When orthorhombic HgSnBi₂ in Pmmn, no. 59 is calculated with r2SCAN+rVV10, the total spin moment per formula unit is 0.00 μB.

When spinel Ni₂GeO₄ is calculated with r2SCAN+U+rVV10, the total spin moment per formula unit is 0.00 μB.

When CoAg4Cu3 in Pm is calculated with PBEsol, the total spin moment per formula unit is 0.00 μB.

We ran r2SCAN+D4 on monoclinic Zn₈WP₈Se₇S₁₆ in Cm, no. 8 and found that its total spin moment per formula unit is 0.00 μB.

We ran r²SCAN on CaMn2Si2C in P4/mmm and found that its total spin moment per formula unit is 0.00 μB.

We ran r²SCAN on CsBiMo2O8 in P-3m1 and found that its total spin moment per formula unit is 0.00 μB.

We ran r²SCAN on elpasolite Rb₂NaGaF₆ and found that its total spin moment per formula unit is 0.00 μB.

We ran HSE06+D3 on triclinic (C₁₂H₈Cl)Cl in P-1, no. 2 and found that its total spin moment per formula unit is 0.00 μB.

We ran r²SCAN on tetragonal NaBa₃Hf₂Nb₂O₁₂ in P-4m2, no. 115 and found that its total spin moment per formula unit is 0.00 μB.

When Mn2ZrSnO6 in R3 is calculated with HSE06, the total spin moment per formula unit is 0.00 μB.

We ran r²SCAN on CsRb2In6 in I4/mmm and found that its total spin moment per formula unit is 0.00 μB.

We ran r²SCAN on Ti2Mn2Al3Ga in I4mm (remark: another spin order may be lower) and found that its total spin moment per formula unit is 6.28 μB.

We ran r2SCAN+rVV10 on K3AgTe2 in Ibam and found that its total spin moment per formula unit is 0.00 μB.

We ran AM05 on ZnNi₂O₄ spinel and found that its total spin moment per formula unit is 1.97 μB.

We ran HSE06 on rhombohedral NaNdSe₂ in R-3m, no. 166 (remark: other calculations of this phase find no net moment) and found that its total spin moment per formula unit is 3.0 μB.

We ran r²SCAN on orthorhombic LaNiOs in Imma, no. 74 and found that its total spin moment per formula unit is 0.10 μB.

We ran MS2 on orthorhombic FeB in Pnma, no. 62 and found that its total spin moment per formula unit is 1.16 μB.

When cubic HeAlF₃ in Fd-3m, no. 227 is calculated with r2SCAN+rVV10, the total spin moment per formula unit is 0.00 μB.

When Rb3Au2I in P-3m1 is calculated with r2SCAN+rVV10, the total spin moment per formula unit is 0.00 μB.

We ran r2SCAN+rVV10 on monoclinic CaAs₂P in C2/m, no. 12 and found that its total spin moment per formula unit is 0.00 μB.

We ran r2SCAN+rVV10 on YCuMnTe3 in Cmcm and found that its total spin moment per formula unit is 0.00 μB.

We ran HSEsol on monoclinic YCuW₂O₈ in P2/c, no. 13 and found that its total spin moment per formula unit is 0.00 μB.

We ran HSE06 on trigonal Al₂CS in P-3m1, no. 164 and found that its total spin moment per formula unit is 0.00 μB.

We ran PBE+U on rhombohedral VCr₂AlO₆ in R3, no. 146 (remark: not the ground state) and found that its total spin moment per formula unit is 8.0 μB.

When rhombohedral MoGa₆Al₇Sb₆As₇N in R3, no. 146 is calculated with r2SCAN+rVV10 (remark: the magnetic order is undecided), the total spin moment per formula unit is 3.00 μB.

When triclinic CuI₃ in P-1, no. 2 is calculated with r2SCAN+rVV10, the total spin moment per formula unit is 0.00 μB.

When C15 ZrMo₂ is calculated with HSE06, the total spin moment per formula unit is 0.00 μB.

When tetragonal VGeO₄ in I-4, no. 82 is calculated with HISS, the total spin moment per formula unit is 1.00 μB.

We ran r²SCAN on ScCo2Si2 in I4/mmm and found that its total spin moment per formula unit is 0.00 μB.

We ran r²SCAN on tetragonal AgGaSi₂As₂P₂ in P-4, no. 81 and found that its total spin moment per formula unit is 0.00 μB.

When tetragonal BeMnO₂ in I-42d, no. 122 is calculated with r2SCAN+SOC (remark: not the ground state), the total spin moment per formula unit is 5.00 μB.

We ran HSEsol on tetragonal BaCr₂Bi₂O in P4/mmm, no. 123 (remark: another spin order may be lower) and found that its total spin moment per formula unit is 6.07 μB.